First-principles data

Crystal & Space group & Theory & Least direct gap by evGW0 [eV] \\
\hline
Y2ScAlO6 & No. 77 & evGW0 from r2SCAN & 7.56 \\